compound, symmetry, system, theory, remark, result, observed
monoclinic YO2, "C2/m, No. 12", -, PBEsol, -, theoretical smallest direct gap 3.948 eV, -
Ni5CuAl6, Cmmm, -, r2SCAN, -, plasma frequency 6.22 eV; rms Fermi velocity 7.24 ×10⁵ m/s; resistivity times mean free path 9.56 ×10⁻¹⁶ Ω m²; lowest plasma frequency 5.91 eV; highest plasma frequency 6.39 eV; resistivity times mean free path along best axis 9.19 ×10⁻¹⁶ Ω m², -
HfTi2Pd2, I4/mmm, -, r2SCAN, -, mean Bader charge (Hf) 1.35 e; mean Bader charge (Pd) -1.40 e, -
magnesite (magnesium carbonate), "R-3c, No. 167", -, r2SCAN+rVV10, -, bulk modulus 122 GPa, "bulk modulus 113.8 GPa (calcite type, 298 K, adiabatic, Hill average of single-crystal stiffnesses, ultrasonic pulse)"
orthorhombic magnesium niobate, "Pbcn, No. 60", "nitrogen substituting for oxygen, 8d site (0.24, 0.38, 0.42)", HSE06, further charges may be stable, transition level above valence band (+3/+1) 1.83 eV; transition level below conduction band (+3/+1) 3.48 eV; transition level above valence band (+1/0) 2.01 eV; transition level below conduction band (+1/0) 3.30 eV; transition level above valence band (0/-1) 2.08 eV; transition level below conduction band (0/-1) 3.23 eV, -
tetragonal cupric oxide, "I4/m, No. 87", -, r2SCAN, -, bulk modulus 99 GPa, -
tetragonal Bi2Mg5Se2, "I-42d, No. 122", (1 1 2) surface plane, r2SCAN+rVV10, perhaps lowered by a distortion, surface energy 0.6 J/m2, -
Sr2MgMoO6, I4/m, "O vacancy, site 4e at 0 0 0.26, in the growth that favours it most", r2SCAN with HSE06 band edges, further charges may be stable, formation energy with Fermi level at valence band top (charge +2) -5.05 eV; formation energy with Fermi level at valence band top (charge +1) -2.44 eV, -
TaIr/4H-SiC (000-1) stack, -, -, r2SCAN with HSE06 band edges, this method failed its lab check, electron barrier 0.93 eV; hole barrier 2.21 eV, -
Te2Se, P63mc, at 300 K, r2SCAN+rVV10, -, lattice thermal conductivity 1.9 W/(m K); isotopically pure lattice thermal conductivity 1.9 W/(m K); lattice thermal conductivity in 100 nm grains 1.5 W/(m K); lattice thermal diffusivity 1.4 mm²/s; isochoric heat capacity 1.33 MJ/(m³ K); heat capacity weighted anharmonic linewidth percent of frequency 5.9, -
orthorhombic Be3MgS4, "Pmn2_1, No. 31", -, HSE06, -, theoretical band gap 5.0 eV, -
monoclinic Ca4Ni3C3N2, "C2/m, No. 12", -, r2SCAN, -, permittivity at 633 nm (ε1) 0.25; permittivity at 633 nm (ε2) 7.1, -
tetragonal BiZn4CsAs2, "P4/mmm, No. 123", at 2 GPa, HISS+SOC, without LO-TO splitting, highest zone-center phonon frequency 226 cm-1, -
monoclinic Tm2TbCs3Se6, "C2/m, No. 12", -, r2SCAN+rVV10, -, mean electron effective mass 0.45 m_e, -
tetragonal ZrAg4Se4, "I-42m, No. 121", -, r2SCAN+rVV10, -, "electrons per atom (filled shells, Ag 4d) 9.8; band centre from the valence band top (filled shells, Ag 4d) -3.52 eV; electrons per atom (filled shells, Zr 4d) 3.0; electrons per atom (filled shells, Se 4p) 4.7; band centre from the valence band top (filled shells, Se 4p) -2.75 eV", -
tetragonal CFTS, "I-42m, No. 121", -, r2SCAN, -, mean on site force constant (Cu) 63 N/m; mean on site force constant (Fe) 127 N/m; mean on site force constant (Sn) 195 N/m; mean on site force constant (S) 142 N/m, -
monoclinic C2H9Ag2N2S3Sb, "Pc, No. 7", -, r2SCAN+rVV10, -, electron mass (at 7° from a) 0.46 m_e; electron mass (at 7° from the normal to the ab plane) 3.3 m_e; electron mass (along b) 25 m_e, -
CaPbS2, C2/m, -, HSE06, -, theoretical smallest direct gap 2.599 eV, -
tetragonal Li2NiFe, "P4mm, No. 99", -, PBEsol, -, density of states within about 0.2 eV of the Fermi level 0.883 states/eV per atom; mean Fermi velocity 2.958 10⁵ m/s; spin polarisation near the Fermi level -43.69 %; largest spin moment on one atom 2.396 μB; magnetocrystalline anisotropy (positive for an easy axis) 0.006 meV/atom; magnetocrystalline anisotropy per volume (positive for an easy axis) 0.073 MJ/m³, -
monoclinic In5Si, "P2/m, No. 10", -, HSE06, -, theoretical band gap 0.0 eV, -
monoclinic IrFe2, "C2/m, No. 12", -, r2SCAN, -, plasma frequency 5.19 eV; rms Fermi velocity 5.20 ×10⁵ m/s; resistivity times mean free path 11.1 ×10⁻¹⁶ Ω m²; lowest plasma frequency 4.62 eV; highest plasma frequency 5.50 eV; resistivity times mean free path along best axis 10.3 ×10⁻¹⁶ Ω m², -
orthorhombic Bi2MgCaSr, "Cmc2_1, No. 36", -, r2SCAN+rVV10, -, "rms displacement at 298 K (Mg, a) 0.106 Å; rms displacement at 298 K (Mg, b) 0.116 Å; rms displacement at 298 K (Mg, c) 0.131 Å; rms displacement at 298 K (Bi, a) 0.093 Å; rms displacement at 298 K (Bi, b) 0.105 Å; rms displacement at 298 K (Bi, c) 0.122 Å", -
amorphous Fe–Ge (51 at.% Fe and 49 at.% Ge), -, -, r2SCAN, a learned potential made the glass; some cells are partly ordered, density 7.40 g/cm³, -
MgHfRh2, P4/mmm, -, r2SCAN, -, shear modulus 72.4 GPa; Young's modulus 188 GPa; Poisson ratio 0.30; density 10.6 g/cm³; hydrostatic bulk modulus 152 GPa; universal anisotropy index 0.18, -
monoclinic AlGa4As3N2, "C2, No. 5", at 4 GPa, HISS, -, theoretical band gap 2.0 eV, -
monoclinic Pt2Pd8Ge, "C2/m, No. 12", -, r2SCAN, -, unscreened plasma energy of free electrons 3.71 eV; least unscreened plasma energy over polarisations 3.27 eV; lowest plasmon 22.90 eV; plasmonic quality −ε1/ε2 at 633 nm 0.78; sunlight absorbed by an opaque piece 27 %; daylight through a 10 nm film 22 %, -
trigonal Nb2Mg4O9, "P-3c1, No. 165", -, r2SCAN, without LO-TO splitting, highest zone-center phonon frequency 807 cm-1, -
orthorhombic BeSeO3·H2O, "P2_12_12_1, No. 19", small electron polaron, r2SCAN, -, trapping energy 1.43 eV; level below conduction band 3.76 eV; distortion energy 2.33 eV, -
Ti6PdC4, Cmcm, -, r2SCAN, -, mean Bader charge (Ti) 1.60 e; mean Bader charge (Pd) -1.79 e; mean Bader charge (C) -1.95 e, -
monoclinic Sn3CaNaGeAs4, "Pm, No. 6", -, r2SCAN+rVV10, -, shear modulus 35 GPa; Young's modulus 86 GPa, -
tetragonal NiK2Cl5, "I4mm, No. 107", -, r2SCAN+U+rVV10, -, net magnetic moment 0.1 μB/atom, -
orthorhombic Fe2FrTe3, "Cmcm, No. 63", -, r2SCAN+rVV10 shifted to the HSE06 gap, -, refractive index at long wavelengths 2.87; electronic permittivity 8.21; refractive index at 589 nm 3.49; birefringence at long wavelengths 0.357; birefringence at 589 nm 0.217; onset of direct absorption at 1 per μm 1.60 eV, -